DFT results

Calculations on SrPtAl2 (Cmcm) with GGA-PBE yield a unit-cell volume of 360.6 Å³, a number of atoms in the cell of 16 and a volume per atom of 22.54 Å³.
With rev-vdW-DF2, we obtain for trigonal TiPtS₂Se₂ (P-3m1) a unit-cell volume (Z = 1) of 123.1 Å³ and a volume per atom of 20.51 Å³.
With EAM (force field), we obtain for trigonal PdPt (P-3m1) a unit cell volume (Z = 2) of 59.74 Å³ and a volume per atom of 14.94 Å³.
With GGA-PBEsol, we obtain for trigonal In₂BAs₃ (P3m1) a conventional cell volume of 139.3 Å³ and a number of atoms in the cell of 6.
With r²SCAN, we obtain for orthorhombic Ta₆V₂Pt (Immm) a unit-cell volume of 299.7 Å³ and a number of atoms in the cell of 18.
Calculations on trigonal LaGa₃Al₂ (P-3m1) with r²SCAN yield a unit cell volume (6 atoms) of 120.3 Å³ and a volume per atom of 20.04 Å³.
Calculations on MoSi2-type Ti₂Zn with r²SCAN yield a cell volume V of 96.48 Å³ and a number of atoms in the cell of 6.
With r²SCAN, we obtain for PtSn2 (I4/mcm) a cell volume V (12 atoms) of 254.3 Å³.
Calculations on monoclinic GeCl₃F₃Si (C2/m) with SevenNet-l3i5+D3(BJ) (machine-learned potential) yield a volume of the conventional unit cell of 769.1 Å³ and a number of formula units Z of 4.
With r²SCAN, we obtain for rock-salt HfN (Fm-3m) a cell volume of 92.68 Å³ and a number of atoms in the cell of 8.
Calculations on tetragonal TaNiPtCu (I-4m2) with r²SCAN yield a unit cell volume (Z = 2) of 109.0 Å³ and a volume per atom of 13.62 Å³.
Calculations on Mn2FeAs (F-43m) with GGA-PBEsol yield a volume of the conventional unit cell (16 atoms) of 179.1 Å³ and a volume per atom of 11.19 Å³.
With r²SCAN, we obtain for orthorhombic Ca₂BiVO₆ (Cmcm) a cell volume (40 atoms) of 660.4 Å³ and a volume per atom of 16.51 Å³.
Calculations on NpH2 (Fm-3m) with r²SCAN (remark: not the ground state; doubtful: the cells may be in different spin or electronic states, so their differences needn't come from the stated change) yield a cell volume V of 145.1 Å³, a number of formula units Z of 4 and a volume per atom of 12.09 Å³.
Calculations on monoclinic SrCa₃Ag₈ (Cm) with HSE06 yield a unit cell volume of 589.3 Å³, a number of atoms in the cell of 24 and a volume per atom of 24.55 Å³.
Calculations on CaBe3O4 (P-62c) with MACE-MPA-0 (machine-learned potential) yield a volume of the conventional unit cell of 160.2 Å³ and a number of atoms in the cell of 16.
With HSE12, we obtain for monoclinic TlNaTeBr₄Cl₂ (C2) a unit cell volume of 651.4 Å³ and a number of formula units Z of 2.
Calculations on WC-type TaN with RPBE+SOC yield a unit cell volume of 22.21 Å³ and a number of atoms in the cell of 2.
With r2SCAN+rVV10, we obtain for HgScO2 (R-3m) a cell volume V (hexagonal axes, Z = 3) of 175.4 Å³.
With LDA, we obtain for cubic KAg₃HfTe₄ (P-43m) a unit cell volume (Z = 1) of 294.9 Å³ and a volume per atom of 32.77 Å³.
Calculations on cubic Nb₃InN (Pm-3m) with GGA-PBEsol yield a unit cell volume of 77.90 Å³ and a number of atoms in the cell of 5.
With GGA-PBEsol, we obtain for rhombohedral Bi₂AsSe (R-3m) a unit cell volume (hexagonal axes, Z = 3) of 321.6 Å³.
Calculations on Sc2MnNi2 (Immm) with MACE-MPA-0 (machine-learned potential) (remark: not the ground state) yield a cell volume of 161.3 Å³ and a number of atoms in the cell of 10.
With optB86b-vdW, we obtain for B2 CoAl a volume of the conventional unit cell of 22.79 Å³ and a number of atoms in the cell of 2.